Formula	Space group	Method	net spin moment [μB/atom]
LiAuO2	No. 98	r2SCAN	0.00
Ru3RhGe4	R3	r2SCAN	0.12
Na2MoO4	No. 227	r2SCAN+U	0.00
wurtzite-derived Zn2PN3	-	HSE06	0.00